* Rh₂MnIn (Fm3̄m, no. 225): r2SCAN distance to the convex hull 0.0 meV per atom, atomization energy per atom 4.66 eV atom⁻¹, DOS(EF) 0.33 per eV per atom, unrenormalized Sommerfeld coefficient γ0 3.12 mJ/(mol K²), D_calc 10.21 g/cm³
* Ba2InGa4Sn3 (P-4m2): r2SCAN distance to the convex hull 31 meV per atom, atomization energy per atom 3.20 eV atom⁻¹, DOS(EF) 0.28 per eV per atom, unrenormalized Sommerfeld coefficient γ0 6.5 mJ/(mol K²), D_calc 6.27 g/cm³, ΔHf (incl. SOC) -0.444 eV atom⁻¹
* RaRu2As2 (I4/mmm): r2SCAN distance to the convex hull 0.0 meV per atom, atomization energy per atom 4.71 eV atom⁻¹, DOS(EF) 0.34 per eV per atom, unrenormalized Sommerfeld coefficient γ0 4.05 mJ/(mol K²), D_calc 8.60 g/cm³, ΔHf (incl. SOC) -0.750 eV atom⁻¹
* MgCu2As2 (I4/mmm): r2SCAN distance to the convex hull 198 meV per atom, atomization energy per atom 3.13 eV atom⁻¹, DOS(EF) 0.35 per eV per atom, unrenormalized Sommerfeld coefficient γ0 4.15 mJ/(mol K²), D_calc 5.94 g/cm³